DFT results

Within r2SCAN meta-GGA, LiCu2Ge (Fm-3m, cubic) (metal: Li, role: anode) is found to have an average potential for lithium uptake down to 0.05 V of 0.29 V, a lithium storage capacity with a lower cutoff voltage of 0.05 V of 486 mAh/g and a ΔV/V (Li half-cell, discharged to 0.05 V) of 134 %.